Simulation summary

Task: estimate the r²SCAN result for Ba2Al3GaO8 (P3) (remark: doubtful: the cell and its end members may not have kept one structure).
Answer: mixing enthalpy with respect to P6322 BaAl₂O₄ and P6322 BaGa₂O₄ 1.681 meV per atom